Calculated properties

When epsilon-FeSi (space group P213) is calculated with r2SCAN+D4, the energy of formation is -0.32 eV per atom. In the lab, it shows a formation enthalpy of -76.9 kJ/mol, or -0.399 eV/atom (298 K).

We ran r2SCAN on tetragonal Au2CuGe (space group P4/mmm) and found that its field gradient Vzz (Cu) is 1.97 ×10²¹ V/m², its field gradient's asymmetry (Cu) is 0.00, its quadrupole coupling size (Cu) is 10.5 MHz, its highest NQR line (Cu) is 5.23 MHz, its field gradient Vzz (Ge) is -4.78 ×10²¹ V/m² and its field gradient's asymmetry (Ge) is 0.00.

When tetragonal InMoNb14 (space group P4/mmm) is calculated with r2SCAN, the interband ε2 (3 eV) is 18 and the interband ε2 (5 eV) is 17.

When tin on the beryllium site in tetragonal As4BeCdSn2 (space group I-4) is calculated with r2SCAN+rVV10 with HSE06 band edges (remark: further charges may be stable), the transition level above valence band (+2/+1) is 0.81 eV, the transition level below conduction band (+2/+1) is 0.02 eV, the transition level above valence band (+1/0) is 0.83 eV and the transition level below conduction band (+1/0) is 0.01 eV.

When orthorhombic Si6TaW2 (space group C222) is calculated with r2SCAN, the reflectance (450 nm) is 51 %, the reflectance (550 nm) is 52 %, the reflectance (633 nm) is 52 % and the reflectance (650 nm) is 51 %.

When monoclinic Cl8Cs2Sr3 (space group C2/m) is calculated with r2SCAN+rVV10 shifted to the HSE06 gap, the refractive index at long wavelengths is 1.55, the electronic permittivity is 2.41, the refractive index at 589 nm is 1.57, the birefringence at long wavelengths is 0.007, the birefringence at 589 nm is 0.007 and the Abbe number is 48.

We ran r2SCAN on NASICON-type KO12P3Sn2 and found that its distance to the next valence band is 0.00 eV.

We ran r2SCAN on orthorhombic Mg2Pt2Sn (space group Immm) and found that its interband ε2 (3 eV) is 9.9 and its interband ε2 (5 eV) is 6.8.

When a germanium substitutional on zirconium next to an yttrium substitutional on zirconium in baddeleyite (zirconia) is calculated with r2SCAN, the transition level above valence band (0/-1) is 0.32 eV and the transition level above valence band (-1/-3) is 3.29 eV.

When tetragonal ordered Hf0.5Ti1.5N (space group P4mm) (uniaxially strained by +0.75% along [001]) is calculated with HSE06, the density of states within about 0.2 eV of the Fermi level is 0.334 states/eV per atom, the energy relative to the unstrained cell is 0.534 meV/atom and the uniaxial stress, positive in tension is 1.734 GPa.

When monoclinic N6NbPu3U2 (space group C2/m) is calculated with r2SCAN, the sizes of spin moments (with spin-orbit coupling, U) is 0.63 μB, the sizes of spin moments (with spin-orbit coupling, Pu) is 4.19 μB, the sizes of spin moments (with spin-orbit coupling, Nb) is 0.34 μB and the net spin moment (with spin-orbit coupling) is 12.80 μB per formula unit.

We ran HSE06 on triclinic C15H13ClN2O2S (space group P-1) and found that its computed band gap is 3.06 eV.

We ran r2SCAN+rVV10 on amorphous Sb53Ge14Se33 (remark: a learned potential made the glass; this method failed its lab check; its conductivities tend to be low) and found that its Allen-Feldman thermal conductivity (600 K) is 0.159 W/(m K).

We ran HSE06 on a neutral O vacancy in ZnBeO2 (space group I-42d) and found that its change of the net moment by a vacancy is 0.00 μB.

We ran r2SCAN on Pd4Cu7Au (space group P-3m1) and found that its states at Fermi level with spin-orbit coupling is 0.31 per eV per atom.

We ran GLLB-SC on monoclinic sodium hydrogen selenide (space group P21/m) (applied [001]–[010] shear of +2.25%) and found that its mean electron mass is 0.35 electron masses.